Simulation summary

CaCo₂O₆ (P-31m) / DFT-HSE06 (remark: doubtful: the cells may be in different spin or electronic states, so their differences needn't come from the stated change) / cell volume 101.2 Å³ / number of formula units Z 1
LuMoO₄ (C2/c) / r2SCAN+U / volume of the unit cell 281.8 Å³ / number of atoms in the cell 24 / volume per atom 11.74 Å³
Ba2CdO3 (Immm) / DFT-PBEsol / volume of the conventional unit cell 220.0 Å³ / number of formula units Z 2 / volume per atom 18.33 Å³
Ba₂ZrNbO₆ (R-3) / DFT-r2SCAN / volume of the conventional unit cell (hexagonal axes) 1820 Å³ / number of formula units Z 12